When VInSn4 [P4/mcc] is calculated with r2SCAN (remark: metallic, and in good metals electrons carry most of the heat), the bulk over shear modulus is 2.03, the longitudinal sound speed is 3.30 km/s, the transverse sound speed is 1.80 km/s, the mean sound speed is 2.00 km/s, the Debye temperature is 206 K and the minimum lattice thermal conductivity is 0.46 W/(m K).
We ran r2SCAN on TmMgGa [P-62m] (remark: metallic, and in good metals electrons carry most of the heat) and found that its bulk over shear modulus is 1.19, its longitudinal sound speed is 4.61 km/s, its transverse sound speed is 2.90 km/s, its mean sound speed is 3.19 km/s, its Debye temperature is 341 K and its minimum lattice thermal conductivity is 0.75 W/(m K).
We ran r2SCAN on La2MgRh4As3 [P-4m2] (remark: metallic, and in good metals electrons carry most of the heat) and found that its bulk over shear modulus is 3.10, its longitudinal sound speed is 4.73 km/s, its transverse sound speed is 2.25 km/s, its mean sound speed is 2.53 km/s, its Debye temperature is 284 K and its minimum lattice thermal conductivity is 0.73 W/(m K).
When Sc3MgIn4 [I4/mmm] is calculated with r2SCAN (remark: metallic, and in good metals electrons carry most of the heat), the bulk over shear modulus is 1.55, the longitudinal sound speed is 4.65 km/s, the transverse sound speed is 2.74 km/s, the mean sound speed is 3.03 km/s, the Debye temperature is 322 K and the minimum lattice thermal conductivity is 0.71 W/(m K).
When C4H13Na5O16P2 [C2/c] is calculated with r2SCAN+rVV10, the bulk over shear modulus is 2.36, the longitudinal sound speed is 5.39 km/s, the transverse sound speed is 2.81 km/s, the mean sound speed is 3.14 km/s, the Debye temperature is 437 K and the minimum lattice thermal conductivity is 1.3 W/(m K).
When Tl2MnGeTe4 [I-42m] is calculated with r2SCAN+rVV10, the bulk over shear modulus is 1.95, the longitudinal sound speed is 2.58 km/s, the transverse sound speed is 1.42 km/s, the mean sound speed is 1.59 km/s, the Debye temperature is 150 K and the minimum lattice thermal conductivity is 0.31 W/(m K).
We ran r2SCAN on ordered Sn2Sb0.5As2.5 [I4/mmm] (remark: metallic, and in good metals electrons carry most of the heat) and found that its bulk over shear modulus is 1.77, its longitudinal sound speed is 4.33 km/s, its transverse sound speed is 2.46 km/s, its mean sound speed is 2.73 km/s, its Debye temperature is 282 K and its minimum lattice thermal conductivity is 0.62 W/(m K).
We ran r2SCAN on EuRhIn [Pnma] (remark: metallic, and in good metals electrons carry most of the heat) and found that its bulk over shear modulus is 3.09, its longitudinal sound speed is 3.51 km/s, its transverse sound speed is 1.67 km/s, its mean sound speed is 1.88 km/s, its Debye temperature is 198 K and its minimum lattice thermal conductivity is 0.48 W/(m K).